First-principles data

crystal & symmetry & method & result \\
\hline
Ag22Cd14Zn8S9 & P-4m2 & r²SCAN+rVV10 & conventional cell volume 1003 Å³; number of atoms in the cell 53 \\
L12 Ni3Pd & - & PBEsol & conventional cell volume 46.10 Å³; number of formula units Z 1 \\
TaNbC2 & P-6m2, No. 187 & PBEsol & conventional cell volume 51.55 Å³; number of formula units Z 1 \\
chalcopyrite CuGaTe2 & - & MACE-MPA-0+D3(BJ) (machine-learned potential) & conventional cell volume 433.9 Å³; number of atoms in the cell 16; volume per atom 27.12 Å³ \\
SnPtS2Se2 & Cm, No. 8 & PET-MAD-S 1.6+D3(BJ) (machine-learned potential) & conventional cell volume (Z = 2) 268.6 Å³; volume per atom 22.38 Å³ \\
BaSrCu4Si2 & P-6m2, No. 187 & r2SCAN & conventional cell volume (8 atoms) 163.1 Å³ \\
Zr3Ir2PtAl3 & P-62m & PBEsol & conventional cell volume 154.3 Å³; number of formula units Z 1 \\
Be2CdSe3 & Cc, No. 9 & HSE06 & conventional cell volume (Z = 4) 488.5 Å³ \\
Fe3CoNi4 & P4/mmm, No. 123 & PET-OMat-S (machine-learned potential) & conventional cell volume (8 atoms) 88.82 Å³; volume per atom 11.10 Å³ \\
Ba3ThSe7 & Imm2, No. 44 & B3LYP & conventional cell volume (Z = 2) 742.5 Å³ \\
SbS2 & C2/c & PET-MAD-S 1.6 (machine-learned potential) & conventional cell volume 585.1 Å³; number of formula units Z 8 \\
Si4Ge3C & P-43m, No. 215 & PBE & conventional cell volume 148.7 Å³; number of atoms in the cell 8 \\
TaRuIrCo & Pmmm, No. 47 & PBEsol & conventional cell volume 54.43 Å³; number of atoms in the cell 4 \\
YAl3O6 & C2/c, No. 15 & r2SCAN & conventional cell volume (40 atoms) 426.5 Å³; volume per atom 10.66 Å³ \\
NaU2Hf4P7 & P6_3/mmc, No. 194 & r2SCAN & conventional cell volume (28 atoms) 563.6 Å³ \\
LaFe2Ge2 & I4/mmm, No. 139 & r2SCAN & conventional cell volume (10 atoms) 183.2 Å³ \\